La4SrON4 (I4/mmm) was studied in r2SCAN, where its cell volume V (20 atoms) equals 368.2 Å³.
Within PBEsol, cubic Laves phase Al2La is found to have a cell volume V (Z = 8) of 523.3 Å³.
KBiCrCl6 (C2/c) was studied in r²SCAN+U+rVV10, where its cell volume V (36 atoms) equals 1056 Å³ and its volume per atom equals 29.34 Å³.
Within r2SCAN, PtCoBaP2 (I-4m2) is found to have a cell volume V of 196.7 Å³ and a number of formula units Z of 2.
Within HSE06+D3(BJ), LiSO3F (C2/m) is found to have a cell volume V of 301.5 Å³ and a number of atoms in the cell of 24.
Within SevenNet-l3i5 (machine-learned potential), MoZrS8 (P422) is found to have a cell volume V of 197.4 Å³ and a number of atoms in the cell of 10.
Pb4KO8 (Cm) was studied in r2SCAN, where its cell volume V equals 424.6 Å³ and its number of atoms in the cell equals 26.
Within PBEsol, Ga4PAsSb2 (R3m) is found to have a cell volume V (hexagonal axes, 24 atoms) of 597.3 Å³ and a volume per atom of 24.89 Å³.